compound	space group	case	method	median free path of the heat carriers [nm]	median group velocity of heat-carrying phonons [km/s]	median phonon lifetime (heat-carrying modes) [ps]
MnRh2S4	Fd-3m	at 300 K	DFT (r2SCAN)	190	2.9	60
Mg3(BO3)2	Pnnm	at 300 K	DFT (r2SCAN)	27	4.8	5.0
monoclinic CsVS2	#15	T = 600 K	r2SCAN+rVV10	4.2	2.1	1.6
Ca5Al2Sb6	Pbam	at 600 K	r2SCAN+rVV10	11	2.2	5.2
orthorhombic Mg2FeO4	#65	T = 300 K	r2SCAN+U	28	4.6	5.8
rhombohedral Zr2Ru3Sb2	#160	T = 300 K	DFT (r2SCAN)	36	2.7	13
monoclinic Pb2Ge(SeO3)4	#14	T = 300 K	DFT (r2SCAN)	30	1.8	14
brookite TiO2	#61	T = 300 K	DFT (r2SCAN)	24	4.1	3.8
vasilite (Pd16S7)	-	T = 300 K	DFT (r2SCAN)	8.6	1.7	4.3
HfTiS4	C2/m	at 300 K	r2SCAN+rVV10	44	2.8	14
cubic NiGaCr4S8	#216	T = 600 K	DFT (r2SCAN)	51	3.3	12
Mg2FeRuO6	R3	at 300 K	r2SCAN+U	55	4.1	12